Simulation summary

In3GaSe2S2 in R3m / HSE06+D3(BJ) / lowest optical phonon at the zone centre (negative if imaginary): 23.58 cm⁻¹
CsTlGa2Cl8 in R-3 / hybrid DFT (HSE06) / theoretical least direct gap: 5.44 eV / theoretical band gap with spin-orbit coupling: 5.23 eV / theoretical least direct gap with spin-orbit coupling: 5.28 eV
a-Ti0.51Mg0.49O1.51 / r²SCAN+rVV10 (remark: a learned potential made the glass) / mean Born charge (Mg): 2.20 e / mean Born charge (O): -2.27 e / mean Born charge (Ti): 4.60 e
NiSb2O6 in P42/mnm, T/K = 300 / r²SCAN+U / frequency below which heat is carried in 100 nm grains (50%): 120 cm-1 / frequency below which heat is carried in 100 nm grains (90%): 257 cm-1
cubic Y2O3 in Ia-3, defect pair of O-site F and an O-site vacancy / DFT (r2SCAN) / transition level above valence band (+3/+2): 2.00 eV / transition level above valence band (+2/+1): 3.17 eV / transition level above valence band (+1/0): 4.18 eV
C15H10BrClO in P-1 / r²SCAN+rVV10 / field gradient Vzz (O): -17.3 ×10²¹ V/m² / field gradient's asymmetry (O): 0.14 / quadrupole coupling size (O): 10.7 MHz / highest NQR line (O): 3.20 MHz / field gradient Vzz (Br): 73.7 ×10²¹ V/m² / field gradient's asymmetry (Br): 0.11
TiTaPdPt in P4mm / DFT (r2SCAN) / field gradient Vzz (Ti): 1.72 ×10²¹ V/m² / field gradient's asymmetry (Ti): 0.00 / quadrupole coupling size (Ti): 10.3 MHz / highest NQR line (Ti): 2.20 MHz / field gradient Vzz (Ta): 5.25 ×10²¹ V/m² / field gradient's asymmetry (Ta): 0.00
Au2O3 in Fdd2, Au-site Fe / r²SCAN with HSE06 band edges / unpaired electrons (charge +1): 4 / unpaired electrons (charge 0): 5